Computed values

- 4H-SiC, C<sub>i</sub>–Ge<sub>Si</sub> center: DFT-r2SCAN binding energy (positive if they attract) (Ge_Si(0) + C_i(+2) → Ge_Si–C_i(+2)) -0.11 eV, binding energy (positive if they attract) (Ge_Si(0) + C_i(+1) → Ge_Si–C_i(+1)) -0.18 eV, binding energy (positive if they attract) (Ge_Si(0) + C_i(0) → Ge_Si–C_i(0)) -0.28 eV, binding energy (positive if they attract) (Ge_Si(0) + C_i(-1) → Ge_Si–C_i(-1)) -0.17 eV, binding energy (positive if they attract) (Ge_Si(0) + C_i(-2) → Ge_Si–C_i(-2)) -0.19 eV
- rhombohedral Mg<sub>2</sub>PI (R3m, #160): DFT-PBEsol calculated smallest direct gap 1.710 eV
- trigonal BaNpTiO<sub>6</sub> (P-31c, #163): r2SCAN+U mean Bader basin volume (Ba) 26.1 Å³, mean Bader basin volume (Np) 14.3 Å³, mean Bader basin volume (Ti) 7.0 Å³, mean Bader basin volume (O) 16.3 Å³
- Fe4PtPdNi2 (Cmmm), at 5 GPa: HSE03 density of states within about 0.2 eV of the Fermi level 0.454 states/eV per atom, spin polarisation near the Fermi level -57.01 %, largest spin moment on one atom 3.276 μB
- monoclinic YAgS<sub>2</sub> (P2/m, #10): DFT-r2SCAN hydrostatic bulk modulus 46.6 GPa
- monoclinic Y<sub>6</sub>Te<sub>3</sub>SeS<sub>2</sub> (C2/m, #12): r2SCAN+rVV10 bulk modulus 79 GPa
- trigonal KAgSeO<sub>4</sub> (P31c, #159): DFT-r2SCAN field gradient Vzz (Se) -1.22 ×10²¹ V/m², field gradient's asymmetry (Se) 0.00
- wurtzite-stannite Li<sub>2</sub>CdGeS<sub>4</sub>: DFT-r2SCAN rms displacement at 298 K (Li, a) 0.142 Å, rms displacement at 298 K (Li, b) 0.145 Å, rms displacement at 298 K (Li, c) 0.150 Å, rms displacement at 298 K (Cd, a) 0.125 Å, rms displacement at 298 K (Cd, b) 0.138 Å, rms displacement at 298 K (Cd, c) 0.132 Å
- tetragonal MgMnAu<sub>2</sub> (P4/mmm, #123): DFT-PBEsol calculated band gap 0.00 eV
- tetragonal SrMn<sub>2</sub>AsP (I4mm, #107): DFT-r2SCAN bulk over shear modulus 2.10, longitudinal sound speed 4.24 km/s, transverse sound speed 2.29 km/s, mean sound speed 2.56 km/s, Debye temperature 277 K, minimum lattice thermal conductivity 0.65 W/(m K)
- pseudobrookite-type Sc<sub>2</sub>TiO<sub>5</sub>: DFT-PBEsol formation energy -3.48 eV per atom
- amorphous Al<sub>0.5</sub>Zn<sub>0.5</sub>O<sub>0.76</sub>N<sub>0.33</sub>/gallium nitride interface: r2SCAN with hybrid band edges (remark: a learned potential made the glass; this method failed a lab check: barrier for electrons) electron barrier 0.739 eV
- Hf2AsSe6 (C2/m): r2SCAN+rVV10 states at Fermi level with spin-orbit coupling 0.36 per eV per atom
- K4NaNp3O12 (Im-3m): DFT-r2SCAN formation energy -2.72 eV per atom
- trigonal Hf<sub>2</sub>N<sub>2</sub>S (P-3m1, #164), T = 300 K: DFT-r2SCAN frequency below which heat is carried (50%) 83 cm-1, frequency below which heat is carried (90%) 203 cm-1
- stannite Cu<sub>2</sub>HgGeS<sub>4</sub>: r2SCAN with spin–orbit coupling (remark: The undoped crystal's own electrons and holes change the coefficient by 10 μV/K or more up to 10¹⁹ per cm³ at 600 K and up to 10²⁰ at 900 K, and the second set's often at heavier doping and lower temperature too. Those values, of which some even have their sign reversed, hang on the gap, and on giving electrons and holes the same relaxation time. r2SCAN usually makes a gap too narrow. HSE06 gives these bands a gap of 1.09 eV) undoped Seebeck coefficient (300 K) -384 μV/K, undoped Seebeck coefficient (600 K) -175 μV/K, undoped Seebeck coefficient (900 K) -118 μV/K
- orthorhombic BiTaO<sub>4</sub>: BLYP formation energy -2.33 eV per atom
- tetragonal YFe<sub>2</sub>GeP (I4mm, #107), uniaxially strained by +2.4% along [110], zero transverse strain: PBEsol+DMFT largest lasting moment of a d shell in the paramagnet 0.212 μB, largest instantaneous moment of a d shell 1.711 μB, mass enhancement of the quasiparticles 1.317
- tetragonal Zr<sub>3</sub>PdZn<sub>2</sub> (P4/mmm, #123), V<sub>Pd</sub><sup>0</sup>, 24 atoms per supercell: optB88-vdW density of states within about 0.4 eV of the Fermi level 0.841 states/eV per atom
- rhombohedral Ba<sub>2</sub>AuP(11-20) (R3m, #160), 9.1-Å-thick slab: BEEF-vdW surface ionization energy 3.03 eV
- triclinic Mg<sub>2</sub>MnSbO<sub>6</sub> (P1, #1): r2SCAN+U bulk modulus 168 GPa
- monoclinic NaB<sub>3</sub>O<sub>5</sub> (P2<sub>1</sub>/c, #14): RPBE formation energy -2.27 eV per atom [measured: formation enthalpy = -2299.1 kJ/mol (monoclinic, 298 K)]
- gallium germanium telluride/lead iodide bilayer: r2SCAN+rVV10 with HSE06 band edges (remark: this method failed a lab check: barrier for holes) hole barrier from the lower sheet into the upper -1.488 eV
- tetragonal Mg<sub>5</sub>Ag<sub>4</sub>Ga (P4/mmm, #123): DFT-r2SCAN permittivity at 633 nm (ε1) -19, permittivity at 633 nm (ε2) 17
- monoclinic La<sub>4</sub>Ni<sub>6</sub>Al<sub>23</sub> (C2/m, #12): DFT-r2SCAN formation energy -0.51 eV per atom
- monoclinic LuY<sub>3</sub>O<sub>6</sub> (C2, #5), Y<sub>i</sub>: DFT-HSE06 (remark: further charges may be stable) transition level above valence band (+3/+2) 3.95 eV, transition level below conduction band (+3/+2) 1.64 eV, transition level above valence band (+2/0) 4.53 eV, transition level below conduction band (+2/0) 1.07 eV, transition level above valence band (0/-1) 5.11 eV, transition level below conduction band (0/-1) 0.48 eV
- monoclinic Sr<sub>5</sub>SeS<sub>4</sub> (C2/m, #12), T = 300 K: r2SCAN+rVV10 cubic forces at classical thermal displacements percent of harmonic 17, four phonon percent of heat carrying phonons scattering 7, tunnelling percent of conductivity 2
- LiCrBr4 (P2/m): r2SCAN+U+rVV10 rms displacement along one axis at 298 K (Li) 0.164 Å, rms displacement along one axis at 298 K (Cr) 0.103 Å, rms displacement along one axis at 298 K (Br) 0.118 Å
- orthorhombic CoAs<sub>2</sub> (Pbca, #61): DFT-r2SCAN electron mass (along a) 1.0 m_e, electron mass (along b) 1.2 m_e, electron mass (along c) 3.4 m_e
- orthorhombic Rh<sub>3</sub>Ge<sub>4</sub>(211) (Pnma, #62): DFT-r2SCAN surface energy 1.30 J/m²
- CuAu-ordered InGaP<sub>2</sub> (P-4m2, #115): r2SCAN+rVV10 net magnetic moment 0.00 μB per atom
- orthorhombic Ba<sub>3</sub>AlF<sub>9</sub> (Pnma, #62), Ba<sub>i</sub>: r2SCAN with HSE06 band edges emission width at 300 K (hole capture at charge +1) 0.67 eV